tetragonal LiCaGaP2 (I-4m2) by RPBE -> unit cell volume 195.9 Å³, number of formula units Z 2, volume per atom 19.59 Å³
tetragonal NbSn (I4/mmm) by PET-MAD-S 1.6 (machine-learned potential) -> unit cell volume (8 atoms) 181.7 Å³